DFT results

Calculations on BaNi3Si2 (space group C2/m) with r²SCAN yield an ε$_{2}$ at 0.5 eV excluding the intraband (Drude) term of 88, an ε$_{2}$ at 0.75 eV excluding the intraband (Drude) term of 42, an ε$_{2}$ at 1 eV excluding the intraband (Drude) term of 28, an ε$_{2}$ at 1.25 eV excluding the intraband (Drude) term of 21, an ε$_{2}$ at 1.5 eV excluding the intraband (Drude) term of 19 and an ε$_{2}$ at 2 eV excluding the intraband (Drude) term of 12.
Calculations on K$_{2}$NiWO$_{10}$P$_{2}$ (space group P4$_{1}$2$_{1}$2) with r2SCAN+U yield a magnitude of the Ni quadrupole coupling constant of 8.41 MHz, a position of the highest-frequency peak in the nickel NQR spectrum of 4.22 MHz, a V$_{zz}$(W) of 25.1 ×10²¹ V/m², a η of the EFG at W of 0.68, a V$_{zz}$(P) of 3.33 ×10²¹ V/m² and a η of the EFG at P of 0.82.
With HSE, we obtain for Bi$_{2}$Pt$_{2}$Ba (space group I4/mmm) a calculated band-gap energy of 0.00 eV.
With r2SCAN+U+rVV10, we obtain for VYKBr$_{6}$ (space group P-31c) a volume of 33.0 Å3/atom.
Calculations on Pu6VO12 (space group P-1) with r2SCAN+U yield a resistivity–mean free path product along the worst axis of 398 ×10⁻¹⁶ Ω m² and a spin polarisation of the current of 100 %.
Calculations on Be$_{3}$As$_{2}$ (space group P-1) with r²SCAN yield a B$_{0}$ of 83 GPa.
With r2SCAN+U+rVV10, we obtain for C$_{4}$H$_{8}$MnN$_{2}$O$_{6}$ (space group C2/c) a largest local spin moment inside an integration sphere of 4.28 Bohr magnetons, a mean spin-splitting energy over the uppermost 1 eV of the occupied bands of 0.006 eV, an average spin splitting in the lowest 1 eV of unoccupied states of 0.021 eV and an energy difference E$_{non}$-AM − E$_{AM}$ between the most stable non-altermagnetic and altermagnetic orders of 0.9 meV per magnetic atom.
With r²SCAN, we obtain for the Ga$_{3}$IrScY$_{2}$Ge$_{2}$(001) surface (space group Amm2) (terminated by 2 Ga over Ir and, on the other side, terminated by Ga over 2 Y) an average surface energy of 1.20 J/m^2 and a mean direction-averaged surface stress (tensile positive) of 0.7 N/m.